Calculated properties

tetragonal Heusler SnFeRh2; r²SCAN; Drude plasma energy ħΩ_p: 5.14 eV; vF,rms: 7.64 ×10⁵ m/s; ρ0λ product: 15.9 ×10⁻¹⁶ Ω m²; lowest Drude plasma frequency: 4.25 eV; max. plasma freq.: 6.58 eV; ρλ product along the best axis: 9.79 ×10⁻¹⁶ Ω m²
SnInAgSe4 (I-4); r²SCAN and r²SCAN+rVV10; maximum Pockels coefficient r_max: 7.46 pm/V; largest product of the cubed refractive index and the Pockels coefficient: 165 pm/V; highest n³r normalized by the relative permittivity in the field direction: 15.4 pm/V